Within r²SCAN, CaCrLaMoO6 (Pc) is found to have a cell volume of 237.4 Å³ and a number of atoms in the cell of 20.
AlN2Y (P4/mmm) was studied in PET-MAD-S 1.6+D3(BJ) (machine-learned potential), where its cell volume equals 47.67 Å³ and its number of formula units Z equals 1.
As2AuCs4Cu (C2/m) was studied in r²SCAN, where its cell volume equals 573.6 Å³ and its number of formula units Z equals 2.
Within LAK, WRe3 (P4/mmm) is found to have a cell volume of 61.42 Å³ and a number of atoms in the cell of 4.
bismuth sulfide (Bi2S3) (P2_1/c) was studied in DFT-LDA, where its cell volume equals 479.9 Å³, its number of atoms in the cell equals 20 and its volume per atom equals 24.00 Å³.
Within N12, ScNi4In (F-43m) is found to have a cell volume (Z = 4) of 316.3 Å³.
Ge2Te (P3m1) was studied in r2SCAN+rVV10, where its cell volume (75 atoms) equals 1919 Å³ and its volume per atom equals 25.59 Å³.
BrI2Sc (P2_1/m) was studied in r2SCAN+D3(BJ), where its cell volume equals 302.5 Å³ and its number of formula units Z equals 2.
Within CHGNet 0.3.0 (machine-learned potential), ordered Si0.375Ge0.625 (P-43m) is found to have a cell volume (8 atoms) of 180.7 Å³ and a volume per atom of 22.59 Å³.
C3Mo4V2 (P31m) was studied in optB88-vdW, where its cell volume (9 atoms) equals 108.6 Å³.
Within r²SCAN, B3Nb5 (Cmcm) is found to have a cell volume (Z = 20) of 2088 Å³ and a volume per atom of 13.05 Å³.
Mn3Ni9Ga4 (P4/mmm) was studied in r²SCAN, where its cell volume equals 188.2 Å³ and its number of formula units Z equals 1.
GdY3RuI5 (P1) was studied in r²SCAN, where its cell volume (Z = 4) equals 1404 Å³ and its volume per atom equals 35.11 Å³.
CdFeO3 (Pnma) was studied in r²SCAN, where its cell volume equals 208.8 Å³ and its number of formula units Z equals 4.
Bi4CdSe7 (C2/m) was studied in r2SCAN+rVV10, where its cell volume equals 672.7 Å³, its number of atoms in the cell equals 24 and its volume per atom equals 28.03 Å³.
N5Ti8 (P-4m2) was studied in GFN1-xTB (tight binding), where its cell volume equals 146.7 Å³ and its number of atoms in the cell equals 13.
Ag2Mg (C2/c) was studied in GGA-PBE, where its cell volume equals 218.3 Å³ and its number of formula units Z equals 4.
Within r2SCAN+rVV10, Na2Se4SnU (P2/m) is found to have a cell volume (Z = 1) of 210.2 Å³ and a volume per atom of 26.27 Å³.
In2STe (Pmn2_1) was studied in GGA-PBEsol, where its cell volume equals 216.7 Å³ and its number of formula units Z equals 2.
Within DFT-LDA, HfPbSe3Te (P3m1) is found to have a cell volume of 155.1 Å³ and a number of formula units Z of 1.
Within rVV10, ordered Zr0.5Ti0.5Te2 (P2/m) is found to have a cell volume of 178.1 Å³, a number of atoms in the cell of 6 and a volume per atom of 29.68 Å³.
Within SevenNet-0+D3(BJ) (machine-learned potential), rubidium aluminate (RbAlO2) (Fd-3m) is found to have a cell volume (Z = 8) of 524.1 Å³.
IrLiSe2 (R-3m) was studied in DFT-LDA, where its cell volume (hexagonal axes) equals 210.7 Å³, its number of atoms in the cell equals 12 and its volume per atom equals 17.56 Å³.
B4Fe3Mn (Pc) was studied in MACE-MPA-0 (machine-learned potential), where its cell volume (Z = 2) equals 123.9 Å³.
Within GGA-PBE, Ge2NiPtZr2 (P-4m2) is found to have a cell volume of 110.8 Å³ and a number of atoms in the cell of 6.
Within DFT-LDA, Ca2O6SnTa (P4/mmm) is found to have a cell volume of 126.5 Å³ and a number of formula units Z of 1.
Within r2SCAN+D3(BJ), I6Na2Pt (R-3) is found to have a cell volume (hexagonal axes, Z = 3) of 942.3 Å³.
NbS2Se2Sn (C2/m) was studied in HSE06+D3(BJ), where its cell volume equals 263.2 Å³ and its number of formula units Z equals 2.
AgPt2Ta (I4/mmm) was studied in LAK, where its cell volume (Z = 2) equals 133.1 Å³.
Within rev-vdW-DF2, HfTeSe4 (C2/m) is found to have a cell volume of 317.5 Å³ and a number of formula units Z of 2.
Al2B (P-3m1) was studied in r²SCAN, where its cell volume (Z = 2) equals 75.36 Å³.
BaCuSeF (P4/nmm) was studied in GGA-PBE, where its cell volume equals 166.8 Å³ and its number of formula units Z equals 2.